DFT results

formula, symmetry, system, theory, result
Sr3Ir4Ga4, No. 217, -, DFT-r2SCAN, maximum phonon energy 33 meV
SiAs4Se8, No. 216, "fluorine dopant on a selenium site (FSe), Wyckoff position 16e (0.12, 0.12, 0.12), at the chemical potential limit most favorable to the defect", r2SCAN+rVV10 with HSE06 band edges, defect formation energy with EF halfway between the VBM and CBM 0.51 eV